Calculations on Be<sub>2</sub>RbP<sub>3</sub>O<sub>10</sub> (space group C2/c) (600 K) with DFT-r2SCAN yield a κ<sub>ph</sub> of 1.6 W/(m K), a lattice thermal conductivity κ<sub>l</sub> in the absence of isotopic disorder of 1.6 W/(m K), a lattice thermal conductivity at a grain size of 100 nm of 1.5 W/(m K), a phonon thermal diffusivity of 0.62 mm²/s, a constant-volume volumetric heat capacity ρc_v of 2.62 MJ/(m³ K) and a heat-capacity-weighted relative anharmonic linewidth (% of phonon frequency) of 3.8.

Calculations on alpha-gallium germanium telluride with r2SCAN+D4 yield a ΔE<sub>f</sub> of -0.28 eV per atom.

With DFT-r2SCAN, we obtain for Ba3InRu2O9 (space group P63/mmc) a ΔE<sub>f</sub> of -2.16 eV per atom.

Calculations on Ba<sub>2</sub>V<sub>3</sub>O<sub>9</sub>H (space group P2<sub>1</sub>/m) with r2SCAN+U yield a single-crystal elastic constant C11 of 132 GPa, a single-crystal elastic constant C12 of 63.1 GPa, a single-crystal elastic constant C13 of 44.0 GPa, a single-crystal elastic constant C22 of 115 GPa, a single-crystal elastic constant C23 of 58.7 GPa and a single-crystal elastic constant C33 of 167 GPa.

With r2SCAN+SOC, we obtain for the (010) surface of Sc2GaAlN4 (space group C2/m) (4.6 Å film) a surface electron affinity (EA) of 3.01 eV.

Calculations on InMgLaCa (space group F-43m) with DFT-r2SCAN yield a CIE L* of 85, a CIELAB a* (+ red, − green) of -5, a CIE 1976 b* coordinate of 1 and a CIELAB chroma C* of 5.

With DFT-r2SCAN, we obtain for B1 hafnium mononitride (600 K) an ω at 50% κ<sub>ph</sub> accumulation of 93 1/cm and an ω at 90% κ<sub>ph</sub> accumulation of 139 1/cm.

With r2SCAN+U shifted to the HSE06 gap, we obtain for SnCrBa<sub>2</sub>O<sub>6</sub> (space group I4/mmm) a long-wavelength index of refraction of 2.20, an optical permittivity ε<sub>opt</sub> of 4.83, a refractive index n (λ = 589 nm) of 2.32, an E<sub>onset</sub> (direct absorption, α = 1/μm) of 2.66 eV, a computed absorption edge offset above E<sub>g</sub> of 0.52 eV and an E<sub>onset</sub> (direct absorption, α = 10/μm) of 2.98 eV.